DFT results

[PBEsol] AlIn2P2As in #164: lowest zone-center optical phonon frequency (negative if imaginary) = 83.09 cm^-1, coefficient of linear expansion at 300 K averaged over the three principal axes = 16.34 ppm/°C, Gruneisen gamma at 300 K = 2.077, isobaric heat capacity at 300 K = 148.20 J/(mol K), entropy at 298.15 K = 217.68 J/(mol K)
[r2SCAN] NbIn in I4/mmm: hull distance = 61 meV per atom, atomisation energy per atom = 4.47 eV/atom, DOS(EF) = 0.74 per eV per atom, Sommerfeld constant without mass enhancement = 3.48 mJ/(mol K²), D_calc = 8.09 g/cm^3
[r²SCAN, harmonic, at constant volume] A15 Nb3Te: Cv (r2SCAN, harmonic, T = 298 K) = 94.0 J/(mol K)
[r²SCAN+rVV10] MgGeF4 in #5: vib. entropy (50 K) = 15.6 J/(mol K), vib. entropy (100 K) = 45.6 J/(mol K), vib. entropy (200 K) = 103.8 J/(mol K), vib. entropy (298 K) = 150.0 J/(mol K), vib. entropy (600 K) = 244.8 J/(mol K), vib. entropy (1000 K) = 318.6 J/(mol K)